Within DFT (r2SCAN), BiRe2O6 (C2/c, #15) is found to have a volume of the unit cell (36 atoms) of 438.5 Å³ and a volume per atom of 12.18 Å³.
Within DFT-PBEsol, 2H-AlP is found to have a volume of the unit cell (4 atoms) of 82.09 Å³.
CdCo3O4 (Pm-3m, #221) was studied in PET-OMat-S (machine-learned potential) (remark: not the ground state), where its volume of the unit cell equals 88.41 Å³ and its number of formula units Z equals 1.
Within HSEsol, WCl4 (C2/m, #12) is found to have a volume of the unit cell (Z = 4) of 503.2 Å³.